Formula, Space group, Theory, Result
hexagonal Sr2PtAgAs2, P-6m2, PET-OMat-S (machine-learned potential), conventional cell volume (Z = 1) 149.6 Å³
orthorhombic Nb2CN, Imm2, DFT-r2SCAN, unit cell volume 91.19 Å³; number of formula units Z 2